DFT results

We ran r2SCAN with spin–orbit coupling on holes in BaPtTeO6 (P312, No. 149) (remark: The holes are so heavy that they may hop rather than move in bands, which the calculation assumes) and found that its Seebeck coefficient at 300 K (doping 1e+18 per cm³) is 734 μV/K, its Seebeck coefficient at 300 K (doping 1e+19 per cm³) is 536 μV/K, its Seebeck coefficient at 300 K (doping 1e+20 per cm³) is 341 μV/K and its Seebeck coefficient at 300 K (doping 1e+21 per cm³) is 166 μV/K.
We ran DFT (r2SCAN) on Ba6Cu3N5 (P4_2mc, No. 105) and found that its bulk modulus is 55 GPa.
We ran r2SCAN with HSE06 band edges on N on O's site in CsK2Ho(PO4)2 (P-3m1) (site 6i at 0.18 0.82 0.66) and found that its zero phonon line (electron capture at charge 0) is 4.08 eV, its relaxation energy (electron capture at charge 0) is 1.32 eV, its mean phonon energy (electron capture at charge 0) is 74 meV, its lower bound on the Huang Rhys factor (electron capture at charge 0) is 17.8, its classical barrier to nonradiative capture (electron capture at charge 0) is 1.45 eV and its emission peak if radiative (electron capture at charge 0) is 2.76 eV.
When VTaC2 (R-3m, No. 166) (at the lattice parameters of HfTaC2) is calculated with DFT (r2SCAN), the resistivity times mean free path, ρλ (in the basal plane) is 9.132 10⁻¹⁶ Ω m² and the resistivity times mean free path, ρλ (along c) is 15.49 10⁻¹⁶ Ω m².
We ran DFT (r2SCAN) on Sr2PdI (P21/m) and found that its density of states within about 0.2 eV of the Fermi level is 0.388 states/eV per atom.
We ran DFT (r2SCAN) on MgBe6C2N2 (I4/mmm, No. 139) and found that its density is 2.69 g/cm³, its energy above competing phases is 161 meV/atom and its cohesive energy is 5.03 eV/atom.
When electrons in Cd5ZnO6 (C2/m, No. 12) is calculated with HSE06 with spin–orbit coupling, the Seebeck coefficient at 600 K (doping 1e+18 per cm³) is -360 μV/K, the Seebeck coefficient at 600 K (doping 1e+19 per cm³) is -175 μV/K and the Seebeck coefficient at 600 K (doping 1e+20 per cm³) is -53 μV/K.
We ran DFT-PBEsol on Pb3O4 (Pbam) and found that its lowest optical phonon at the zone centre (negative if imaginary) is 30.05 cm⁻¹.